Simulation summary

monoclinic W2S3Se in P2/m by BEEF-vdW => unit cell volume 243.6 Å³, number of formula units Z 2
monoclinic PbSi5Ge4C2 in Cm by LDA => unit cell volume 428.3 Å³, number of formula units Z 2
tetragonal MoTiC2 in P4/mmm by PBEsol => unit cell volume (Z = 1) 39.87 Å³
tetragonal Zn4AgInSc6 in I4/mmm by r2SCAN+SOC => unit cell volume (Z = 2) 465.0 Å³, volume per atom 19.37 Å³